First-principles data

SiWO₅ (Pmma) was studied in PBEsol, where its unit cell volume (14 atoms) equals 160.9 Å³.
HfZrMo₂Ge₂ (I4mm) was studied in HISS, where its unit cell volume equals 207.2 Å³ and its number of formula units Z equals 2.
PtCu (Cmmm) was studied in PBE, where its unit-cell volume equals 56.87 Å³ and its number of atoms in the cell equals 4.
Within PET-OMat-S (machine-learned potential), Ba2Sr2Mg4Si3Ge (I4mm) is found to have a volume of the unit cell of 661.4 Å³ and a number of formula units Z of 2.